Calculated properties

r2SCAN+rVV10 predicts that Fr2LiPuI6 [Fm-3m] has a mean electron effective mass of 17.00 electron masses.

r²SCAN gives LaScGa2Al2 [P-3m1, trigonal] a field gradient Vzz (Al) of 1.59 ×10²¹ V/m², a field gradient's asymmetry (Al) of 0.00, a quadrupole coupling size (Al) of 5.62 MHz and a highest NQR line (Al) of 1.69 MHz.

r2SCAN+rVV10 predicts that TaV2WTe8 [Imm2, orthorhombic] (in the TaNb2WTe8 lattice) has a computed band gap of 0.00 eV.

r²SCAN predicts that Sc3As2 [P4/m, tetragonal] (remark: metallic, and in good metals electrons carry most of the heat) has a bulk over shear modulus of 1.72, a longitudinal sound speed of 5.74 km/s, a transverse sound speed of 3.28 km/s, a mean sound speed of 3.65 km/s, a Debye temperature of 396 K and a minimum lattice thermal conductivity of 0.91 W/(m K).

r²SCAN gives Y2Zn5Ga3 [P-4m2, tetragonal] a states at the Fermi level of 0.32 per eV per atom.

GGA-PBEsol predicts that Ba2Co2RhAuB4 [C222] has a volume of 16.0 Å³ per atom.

a dielectric-dependent hybrid with spin–orbit coupling gives the β-Ga1.75Al0.25O3/β-AlGa0.5In0.5O3 heterojunction (substrate: β-Ga2O3(−201)) (remark: this method failed a lab check: barrier for holes) a hole barrier from the first layer into the second of -0.251 eV.

GGA-PBEsol predicts that Cu3In2ScO6 [C2/m, monoclinic] has a mean electron effective mass of 0.63 electron masses.